Compound  Symmetry  System  Theory  Result
Hf2AuNiCu2In2  P-4m2  -  SevenNet-l3i5 (machine-learned potential)  mean atomic volume 16.9 A^3/atom
α-LiGaO2  R-3m  -  DFT-r2SCAN  Fröhlich coupling constant α for electrons 1.89; polaron binding energy for electrons 159 meV; polaron mass for electrons 0.61 mₑ; mean longitudinal optical phonon energy 82 meV
orthorhombic LiLaGe2  Pnma  -  DFT-r2SCAN  unscreened plasma frequency 2.0 eV; ⟨v_F²⟩^(1/2) 0.38 ×10⁶ m/s; total density of states at EF (spin up + spin down) 0.23 per eV per atom; total e–ph coupling constant 0.29; transport electron-phonon coupling constant 0.29; energy below which phonons contribute 50% of the transport coupling constant λtr 15 meV
rhombohedral BiScTe3  R3m  Mg_Sc defect, in the growth that favours it most  r2SCAN+rVV10 with HSE06 band edges  formation energy at the VBM for charge state 0 0.52 eV; formation energy at the VBM for charge state -1 0.53 eV
tetragonal Mg2IrCu  P4/mmm  -  DFT-r2SCAN  plasma frequency 6.25 eV; Fermi velocity vF (rms) 8.50 ×10⁵ m/s; bulk resistivity × electron mean free path 11.1 ×10⁻¹⁶ Ω m²; plasma frequency along the direction where it is lowest 3.67 eV; maximum plasma frequency 7.20 eV; ρλ product along the best axis 8.43 ×10⁻¹⁶ Ω m²
CuZn2F6  P21/c  at 300 K  DFT-r2SCAN  50% quantile of the κL-weighted phonon frequency distribution 56 cm-1; 90% quantile of the κL-weighted phonon frequency distribution 158 cm-1
Ag2HgSnTe2S2  C2  -  HSE06 + spin-orbit coupling  intrinsic S(300 K) along the σ_max axis -474 uV/K; intrinsic S(600 K) along the σ_max axis -333 uV/K; intrinsic S(900 K) along the σ_max axis -233 uV/K; Seebeck coefficient α without doping (second most conductive axis, T = 300 K) -677 uV/K; Seebeck coefficient α without doping (second most conductive axis, T = 600 K) -366 uV/K; Seebeck coefficient α without doping (second most conductive axis, T = 900 K) -256 uV/K
Nd2MgIrO6  P21/c  -  DFT-r2SCAN  spacing between the uppermost valence band and the next one of like spin 0.00 eV